With r²SCAN, we obtain for SrBi2Nb2O9 [Cmc21] an average Sr Bader charge of 1.63 e, an average Bi Bader charge of 1.98 e, an average Nb Bader charge of 2.86 e and an average O Bader charge of -1.26 e. Calculations on GaCsHP₃O₁₀ [No. 29] with r²SCAN yield an average Cs Bader charge of 0.93 e, an average Ga Bader charge of 2.14 e, an average H Bader charge of 0.67 e, an average P Bader charge of 3.89 e and an average O Bader charge of -1.54 e. Calculations on AlZnTiZr [No. 99] with r²SCAN yield an average Zr Bader charge of 0.84 e, an average Ti Bader charge of 0.94 e, an average Zn Bader charge of -0.98 e and an average Al Bader charge of -0.81 e. Calculations on Ir₂Mg₃Sr₄ [No. 12] with r²SCAN yield an average Sr Bader charge of 1.10 e, an average Mg Bader charge of 0.70 e and an average Ir Bader charge of -3.25 e.